MnAlSi (manganese aluminum silicide) (Pnma) by r²SCAN (remark: without LO-TO splitting) -> highest Γ-point phonon frequency 520 cm-1
Cl4O2PuRb2 (C2/m) by r²SCAN+rVV10 -> ΔE_hull 0.0 meV atom⁻¹, E_coh per atom 4.16 eV/atom, mass per unit volume 4.24 g/cm3, E_form (SOC) -2.378 eV/atom
Sr2Zn4Ga3Si (P-4m2) by r²SCAN -> EFG tensor eigenvalue Vzz for Sr 2.19 ×10²¹ V/m², strontium electric field gradient (EFG) asymmetry parameter 0.53, Sr quadrupolar coupling magnitude 16.1 MHz, highest-frequency Sr NQR line 2.62 MHz, EFG tensor eigenvalue Vzz for Si -3.37 ×10²¹ V/m², silicon electric field gradient (EFG) asymmetry parameter 0.00
C13H9BrN2O2Se (P21/c) by r²SCAN+D3(BJ) (remark: doubtful) -> direction-averaged hole mass mh (harmonic mean) 6.368 m0
BCl (P42/nmc), at 1.5 GPa by HSE06+D3 -> lowest q = 0 optical phonon frequency ν_opt (minus sign if imaginary) 41.22 cm-1
Sr2PdCuAl4 (Amm2) by r²SCAN -> CIELAB lightness L* 73, CIELAB red-green coordinate a* 4, CIELAB yellow-blue coordinate b* -1, C*ab 4
LiTi2S4 (lithium titanium sulfide) (C2/m), metal: Li, role: cathode by r²SCAN -> mean Li half-cell voltage on discharge to 1.5 V 1.84 V, lithium storage capacity with a lower cutoff voltage of 1.5 V 116 mAh/g, ΔV/V0 after Li uptake to a lower cutoff of 1.5 V 3 %
RbCrF4 (rubidium chromium fluoride) (C2/c) by r²SCAN+U shifted to the HSE06 gap -> n(0) 1.51, ε∞ 2.29, index of refraction at 589 nm 1.52, double refraction at long wavelengths 0.034, optical birefringence at 589 nm 0.036, Abbe no. 70
Gd11Y5O24 (gadolinium yttrium oxide) (C2), (21-1) surface, 3 O termination above 3 O, 3 O, 3 O and Gd5Y, from the bulk band edges by HSE -> surface ionisation energy 6.65 eV
CaNi2Ga2 intermetallic (P4/nmm), (100) surface, 8.2 Å film by GGA-PBEsol -> work function 3.94 eV
CaCsFH2 (P4/mmm) by r²SCAN shifted to the HSE06 gap -> ordinary refractive index at 589 nm 1.72, RI at 589 nm (along c) 1.71
Y3Sb5O12 (I-43m) by r²SCAN -> maximum TSM electromechanical coupling k² 1.0 %, maximum effective transverse piezoelectric coefficient e31,f 0.30 C/m2, maximum thin-film energy harvesting figure of merit 0.57 GPa